In4GaP3As2 in R3m by HISS+SOC => calculated smallest direct gap 0.889 eV